{"formula": "Au5InSi", "sg": "P4/mmm", "xc": "r2SCAN meta-GGA", "formation energy per atom [eV per atom]": -0.07}
{"formula": "AuGeSe₃", "sg": "C2/m", "xc": "r2SCAN+rVV10", "optical absorption per unit volume of a small spherical particle in water between 400 and 700 nm [μm²/μm³]": 13, "optical absorption per unit volume of a small spherical particle in water between 700 and 1350 nm [μm²/μm³]": 2.4}
{"formula": "La2CuTiO6", "sg": "P21/c", "xc": "r2SCAN+U", "mean Cu spin moment together with the spin it induces in its surroundings [Bohr magnetons]": 1}
{"formula": "Cl₅FeLiTl", "sg": "C2/c", "xc": "r2SCAN+U+rVV10", "minimum iron–chlorine bond distance d_min [Å]": 2.21, "minimum lithium–chlorine bond distance d_min [Å]": 2.30, "minimum thallium–chlorine bond distance d_min [Å]": 2.94}
{"formula": "FeNiSb₂Ti₂", "sg": "R3m", "case": "at 300 K", "xc": "r2SCAN meta-GGA", "lattice thermal conductivity [W m⁻¹ K⁻¹]": 17, "monoisotopic lattice thermal conductivity [W m⁻¹ K⁻¹]": 17, "lattice thermal conductivity κL for 100 nm grains [W m⁻¹ K⁻¹]": 9.0, "lattice component of thermal diffusivity [mm²/s]": 7.6, "isochoric volumetric heat capacity [MJ/(m³ K)]": 2.23, "heat-capacity-weighted anharmonic phonon linewidth as a percentage of frequency": 0.46}
{"formula": "In0.75Ga6.25Te10", "sg": "R32", "case": "random alloy", "xc": "r2SCAN+rVV10", "mean atomic volume [A^3/atom]": 32.0}
{"formula": "Al₂CaSe₄", "sg": "Cccm", "xc": "r2SCAN+rVV10", "percentage lattice strain Δa/a at 1% volume dilatation": 0.18, "Δb/b (%) per 1% ΔV/V": 0.43, "percentage lattice strain Δc/c at 1% volume dilatation": 0.39}
{"formula": "lanthanum disilicate (La₂Si₂O₇)", "sg": "P2₁/c", "case": "electrons in the conduction band", "xc": "r2SCAN + SOC", "maximum PF/τ at 300 K [×10¹⁰ W/(m K² s)]": 3.2, "maximum PF/τ at 600 K [×10¹⁰ W/(m K² s)]": 7.5, "maximum PF/τ at 900 K [×10¹⁰ W/(m K² s)]": 9.5}
{"formula": "GeLa₂NiPt₆", "sg": "C2/m", "xc": "r2SCAN meta-GGA", "lightness in the CIE L*a*b* color space": 81, "a* (CIELAB colour)": 0.00, "CIE 1976 b* coordinate": 2, "CIELAB chroma C*": 2}
{"formula": "MgZn₁₀Zr", "sg": "Pmmm", "xc": "r2SCAN meta-GGA", "Zr NQCC (absolute value) [MHz]": 13.6, "highest nuclear quadrupole resonance frequency of zirconium [MHz]": 3.98}
{"formula": "Cs2In2(Te4O10)(TeO3)2", "sg": "P-1", "xc": "r2SCAN meta-GGA", "energy above the ground-state hull [meV per atom]": 0.0, "E_coh [eV per atom]": 3.90, "ρ_calc [g cm⁻³]": 5.26, "DFT+SOC formation energy [eV per atom]": -1.382}
{"formula": "amorphous Hf0.6B0.4O1.8 on InGaAs2", "xc": "r2SCAN with hybrid band edges", "remark": "a learned potential made the glass; this method failed its lab check", "conduction band offset (Hf₀.₆B₀.₄O₁.₈ relative to InGaAs₂) [eV]": 3.467, "valence band offset (barrier for holes) [eV]": 3.024}